Calculated properties

Crystal; Symmetry; Theory; Result
Hf3Mo2Ag; P4/mmm; r²SCAN; "main component Vzz of the EFG tensor at Mo 6.77 ×10²¹ V/m²; asymmetry parameter of the electric field gradient at Mo 0.00; absolute value of eQV_zz/h at the molybdenum nucleus 3.60 MHz; highest nuclear quadrupole resonance frequency of molybdenum 1.08 MHz; main component Vzz of the EFG tensor at Ag -10.5 ×10²¹ V/m²; asymmetry parameter of the electric field gradient at Ag 0.00"
monoclinic SbSeO3F; No. 11; r²SCAN+rVV10; "main component Vzz of the EFG tensor at F 13.2 ×10²¹ V/m²; asymmetry parameter of the electric field gradient at F 0.00"
BaAg2Ga; P63/mmc; r²SCAN; "main component Vzz of the EFG tensor at Ba -11.3 ×10²¹ V/m²; asymmetry parameter of the electric field gradient at Ba 0.00; absolute value of eQV_zz/h at the barium nucleus 64.3 MHz; highest nuclear quadrupole resonance frequency of barium 32.2 MHz; main component Vzz of the EFG tensor at Ag 12.1 ×10²¹ V/m²; asymmetry parameter of the electric field gradient at Ag 0.00"
LaRu2Zn2C; P4/mmm; r²SCAN; "main component Vzz of the EFG tensor at La -14.4 ×10²¹ V/m²; asymmetry parameter of the electric field gradient at La 0.00; absolute value of eQV_zz/h at the lanthanum nucleus 71.7 MHz; highest nuclear quadrupole resonance frequency of lanthanum 15.4 MHz; main component Vzz of the EFG tensor at Ru 8.80 ×10²¹ V/m²; asymmetry parameter of the electric field gradient at Ru 0.43"
ScZrAg4; P4/mmm; r²SCAN; "main component Vzz of the EFG tensor at Sc 0.83 ×10²¹ V/m²; asymmetry parameter of the electric field gradient at Sc 0.00; absolute value of eQV_zz/h at the scandium nucleus 4.40 MHz; highest nuclear quadrupole resonance frequency of scandium 0.943 MHz; main component Vzz of the EFG tensor at Zr 3.37 ×10²¹ V/m²; asymmetry parameter of the electric field gradient at Zr 0.00"
orthorhombic AgTl2Br2Cl2; No. 25; r²SCAN+rVV10; "main component Vzz of the EFG tensor at Cl 11.6 ×10²¹ V/m²; asymmetry parameter of the electric field gradient at Cl 0.12; absolute value of eQV_zz/h at the chlorine nucleus 23.0 MHz; highest nuclear quadrupole resonance frequency of chlorine 11.5 MHz"
Ni2In-type InCu2; -; r²SCAN; "main component Vzz of the EFG tensor at In 5.95 ×10²¹ V/m²; asymmetry parameter of the electric field gradient at In 0.00; absolute value of eQV_zz/h at the indium nucleus 111 MHz; highest nuclear quadrupole resonance frequency of indium 18.5 MHz"
cubic CrBaNaH6; No. 216; r²SCAN; "main component Vzz of the EFG tensor at H 0.60 ×10²¹ V/m²; asymmetry parameter of the electric field gradient at H 0.36; absolute value of eQV_zz/h at the hydrogen nucleus 0.041 MHz; highest nuclear quadrupole resonance frequency of hydrogen 0.035 MHz"
monoclinic Ni2NbTe2Se; No. 11; r²SCAN+rVV10; "main component Vzz of the EFG tensor at Nb -3.58 ×10²¹ V/m²; asymmetry parameter of the electric field gradient at Nb 0.01; absolute value of eQV_zz/h at the niobium nucleus 27.7 MHz; highest nuclear quadrupole resonance frequency of niobium 4.61 MHz; main component Vzz of the EFG tensor at Se -11.1 ×10²¹ V/m²; asymmetry parameter of the electric field gradient at Se 0.66"
orthorhombic ordered Ba0.5Sr1.5Pb; No. 26; r²SCAN; "main component Vzz of the EFG tensor at Ba 5.35 ×10²¹ V/m²; asymmetry parameter of the electric field gradient at Ba 0.35; absolute value of eQV_zz/h at the barium nucleus 30.5 MHz; highest nuclear quadrupole resonance frequency of barium 15.6 MHz"
Mo4BeB3; Pmm2; r²SCAN; "main component Vzz of the EFG tensor at Be 0.04 ×10²¹ V/m²; asymmetry parameter of the electric field gradient at Be 0.34; absolute value of eQV_zz/h at the beryllium nucleus 0.054 MHz; highest nuclear quadrupole resonance frequency of beryllium 0.028 MHz"
Ta6CN; P-31c; r²SCAN; "main component Vzz of the EFG tensor at Ta -22.5 ×10²¹ V/m²; asymmetry parameter of the electric field gradient at Ta 0.32; absolute value of eQV_zz/h at the tantalum nucleus 1722 MHz; highest nuclear quadrupole resonance frequency of tantalum 365 MHz; main component Vzz of the EFG tensor at C -0.20 ×10²¹ V/m²; asymmetry parameter of the electric field gradient at C 0.00"
monoclinic MnBaSe3; No. 15; r²SCAN+rVV10; "main component Vzz of the EFG tensor at Ba 8.09 ×10²¹ V/m²; asymmetry parameter of the electric field gradient at Ba 0.05; absolute value of eQV_zz/h at the barium nucleus 46.1 MHz; highest nuclear quadrupole resonance frequency of barium 23.1 MHz; main component Vzz of the EFG tensor at Mn -1.40 ×10²¹ V/m²; asymmetry parameter of the electric field gradient at Mn 0.66"
CaSc2Zn6; P6/mmm; r²SCAN; "main component Vzz of the EFG tensor at Ca 0.03 ×10²¹ V/m²; main component Vzz of the EFG tensor at Sc -1.46 ×10²¹ V/m²; asymmetry parameter of the electric field gradient at Sc 0.00; absolute value of eQV_zz/h at the scandium nucleus 7.76 MHz; highest nuclear quadrupole resonance frequency of scandium 1.66 MHz; main component Vzz of the EFG tensor at Zn 7.89 ×10²¹ V/m²"
monoclinic K6Si2OS6; No. 14; r²SCAN+rVV10; "main component Vzz of the EFG tensor at Si 0.84 ×10²¹ V/m²; asymmetry parameter of the electric field gradient at Si 0.18; main component Vzz of the EFG tensor at O 9.68 ×10²¹ V/m²; asymmetry parameter of the electric field gradient at O 0.12; absolute value of eQV_zz/h at the oxygen nucleus 5.99 MHz; highest nuclear quadrupole resonance frequency of oxygen 1.79 MHz"
rutile stannic oxide; -; r²SCAN; "main component Vzz of the EFG tensor at Sn 5.41 ×10²¹ V/m²; asymmetry parameter of the electric field gradient at Sn 0.71; main component Vzz of the EFG tensor at O -10.5 ×10²¹ V/m²; asymmetry parameter of the electric field gradient at O 0.12; absolute value of eQV_zz/h at the oxygen nucleus 6.48 MHz; highest nuclear quadrupole resonance frequency of oxygen 1.94 MHz"
orthorhombic Pt8Y2B; No. 38; r²SCAN; "main component Vzz of the EFG tensor at Y 3.44 ×10²¹ V/m²; asymmetry parameter of the electric field gradient at Y 0.91; main component Vzz of the EFG tensor at B 1.44 ×10²¹ V/m²; asymmetry parameter of the electric field gradient at B 0.64; absolute value of eQV_zz/h at the boron nucleus 1.41 MHz; highest nuclear quadrupole resonance frequency of boron 0.751 MHz"
hexagonal Hf4SiC2P; No. 187; r²SCAN; "main component Vzz of the EFG tensor at Si -8.16 ×10²¹ V/m²; asymmetry parameter of the electric field gradient at Si 0.00; main component Vzz of the EFG tensor at C 0.18 ×10²¹ V/m²; asymmetry parameter of the electric field gradient at C 0.00; main component Vzz of the EFG tensor at P 0.01 ×10²¹ V/m²"
KMnNpSe3; P21/m; r²SCAN+rVV10; "main component Vzz of the EFG tensor at K 0.69 ×10²¹ V/m²; asymmetry parameter of the electric field gradient at K 0.85; absolute value of eQV_zz/h at the potassium nucleus 1.00 MHz; highest nuclear quadrupole resonance frequency of potassium 0.559 MHz; main component Vzz of the EFG tensor at Mn -2.37 ×10²¹ V/m²; asymmetry parameter of the electric field gradient at Mn 0.68"
tetragonal Zr2SiAsS2; No. 115; r²SCAN; "main component Vzz of the EFG tensor at Zr 2.56 ×10²¹ V/m²; asymmetry parameter of the electric field gradient at Zr 0.37; absolute value of eQV_zz/h at the zirconium nucleus 10.9 MHz; highest nuclear quadrupole resonance frequency of zirconium 3.19 MHz; main component Vzz of the EFG tensor at Si -6.51 ×10²¹ V/m²; asymmetry parameter of the electric field gradient at Si 0.00"
orthorhombic MoW2B; No. 63; r²SCAN; "main component Vzz of the EFG tensor at W 9.14 ×10²¹ V/m²; asymmetry parameter of the electric field gradient at W 0.27; main component Vzz of the EFG tensor at Mo 1.77 ×10²¹ V/m²; asymmetry parameter of the electric field gradient at Mo 0.90; absolute value of eQV_zz/h at the molybdenum nucleus 0.940 MHz; highest nuclear quadrupole resonance frequency of molybdenum 0.253 MHz"
tetragonal FeAgNaF6; No. 102; r²SCAN+U; "main component Vzz of the EFG tensor at Na -1.00 ×10²¹ V/m²; asymmetry parameter of the electric field gradient at Na 0.46; absolute value of eQV_zz/h at the sodium nucleus 2.52 MHz; highest nuclear quadrupole resonance frequency of sodium 1.30 MHz; main component Vzz of the EFG tensor at Ag 25.9 ×10²¹ V/m²; asymmetry parameter of the electric field gradient at Ag 0.18"
rhombohedral RhNi3Ca2; No. 166; r²SCAN; "main component Vzz of the EFG tensor at Ca 0.59 ×10²¹ V/m²; asymmetry parameter of the electric field gradient at Ca 0.00; absolute value of eQV_zz/h at the calcium nucleus 0.584 MHz; highest nuclear quadrupole resonance frequency of calcium 0.125 MHz; main component Vzz of the EFG tensor at Ni -1.30 ×10²¹ V/m²; asymmetry parameter of the electric field gradient at Ni 0.09"
monoclinic Pd4TiHf2P4; No. 6; r²SCAN; "main component Vzz of the EFG tensor at Ti -1.96 ×10²¹ V/m²; asymmetry parameter of the electric field gradient at Ti 0.02; absolute value of eQV_zz/h at the titanium nucleus 11.7 MHz; highest nuclear quadrupole resonance frequency of titanium 2.50 MHz"
cubic magnesium iron hexahydride; No. 225; r²SCAN; "main component Vzz of the EFG tensor at Mg 0.00 ×10²¹ V/m²; main component Vzz of the EFG tensor at Fe 0.00 ×10²¹ V/m²; main component Vzz of the EFG tensor at H 0.97 ×10²¹ V/m²; asymmetry parameter of the electric field gradient at H 0.00; absolute value of eQV_zz/h at the hydrogen nucleus 0.067 MHz; highest nuclear quadrupole resonance frequency of hydrogen 0.051 MHz"
distorted infinite-layer FeCaO2; -; r²SCAN+U; "main component Vzz of the EFG tensor at O 4.59 ×10²¹ V/m²; asymmetry parameter of the electric field gradient at O 0.71; absolute value of eQV_zz/h at the oxygen nucleus 2.84 MHz; highest nuclear quadrupole resonance frequency of oxygen 0.788 MHz"
monoclinic Al2RbF7; No. 10; r²SCAN; "main component Vzz of the EFG tensor at Rb -6.98 ×10²¹ V/m²; asymmetry parameter of the electric field gradient at Rb 0.92; absolute value of eQV_zz/h at the rubidium nucleus 22.5 MHz; highest nuclear quadrupole resonance frequency of rubidium 12.8 MHz; main component Vzz of the EFG tensor at Al -1.76 ×10²¹ V/m²; asymmetry parameter of the electric field gradient at Al 0.17"
hexagonal RuMgAs; No. 189; r²SCAN; "main component Vzz of the EFG tensor at Mg -0.66 ×10²¹ V/m²; asymmetry parameter of the electric field gradient at Mg 0.81; absolute value of eQV_zz/h at the magnesium nucleus 3.18 MHz; highest nuclear quadrupole resonance frequency of magnesium 0.868 MHz; main component Vzz of the EFG tensor at Ru 7.32 ×10²¹ V/m²; asymmetry parameter of the electric field gradient at Ru 0.51"
monoclinic GaCoLa3; No. 12; r²SCAN; "main component Vzz of the EFG tensor at Co -11.5 ×10²¹ V/m²; asymmetry parameter of the electric field gradient at Co 0.53; absolute value of eQV_zz/h at the cobalt nucleus 117 MHz; highest nuclear quadrupole resonance frequency of cobalt 24.4 MHz; main component Vzz of the EFG tensor at Ga -3.90 ×10²¹ V/m²; asymmetry parameter of the electric field gradient at Ga 0.65"
tetragonal BiSn2La4; No. 122; r²SCAN; "main component Vzz of the EFG tensor at Bi 19.1 ×10²¹ V/m²; asymmetry parameter of the electric field gradient at Bi 0.00; absolute value of eQV_zz/h at the bismuth nucleus 195 MHz; highest nuclear quadrupole resonance frequency of bismuth 32.4 MHz"
Sr2RhPt; Amm2; r²SCAN; main component Vzz of the EFG tensor at Rh -2.57 ×10²¹ V/m²
Rb2K2HgP2; R-3m; r²SCAN+rVV10; "main component Vzz of the EFG tensor at Rb 0.60 ×10²¹ V/m²; asymmetry parameter of the electric field gradient at Rb 0.00; absolute value of eQV_zz/h at the rubidium nucleus 1.93 MHz; highest nuclear quadrupole resonance frequency of rubidium 0.965 MHz; main component Vzz of the EFG tensor at K 3.16 ×10²¹ V/m²; asymmetry parameter of the electric field gradient at K 0.00"